Simulation summary

HSE03+SOC predicts that LuFrO2 (space group P63/mmc) has a unit cell volume (8 atoms) of 147.5 Å³. DFT-PBEsol predicts that GaB2Sb3 (space group P3m1) has a unit cell volume (Z = 1) of 126.6 Å³. B3LYP gives cubic perovskite potassium niobate a cell volume V of 64.70 Å³ and a number of formula units Z of 1. DFT-PBEsol predicts that ilmenite-type zinc metastannate (space group R-3) has a unit-cell volume (hexagonal axes) of 343.6 Å³ and a number of formula units Z of 6. DFT (r2SCAN) predicts that ZrAg2Cl6 (space group R-3) has a volume of the conventional unit cell (hexagonal axes, 27 atoms) of 685.2 Å³ and a volume per atom of 25.38 Å³. r²SCAN+rVV10 predicts that Cd2Mg2Te3Se (space group C2) has a unit cell volume of 514.1 Å³ and a number of formula units Z of 2. DFT (r2SCAN) predicts that Li4Se3S (space group Pmn21) has a cell volume V of 353.8 Å³ and a number of formula units Z of 2. SevenNet-0 (machine-learned potential) gives AlInYN3 (space group Cm) a volume of the unit cell (Z = 4) of 354.2 Å³ and a volume per atom of 14.76 Å³. DFT (r2SCAN) predicts that TlSbF8 (space group Amm2) has a volume of the conventional unit cell of 274.8 Å³ and a number of atoms in the cell of 20. DFT (LDA) predicts that CdI2-type magnesium bromide has a unit cell volume (3 atoms) of 74.85 Å³ and a volume per atom of 24.95 Å³. PET-OMAD-S+D3(BJ) (machine-learned potential) gives Zn2AsBr (space group R3m) a cell volume (hexagonal axes, 12 atoms) of 282.2 Å³. SevenNet-0 (machine-learned potential) predicts that BaCdCO3F2 (space group P63/m) has a unit cell volume of 225.7 Å³ and a number of atoms in the cell of 16.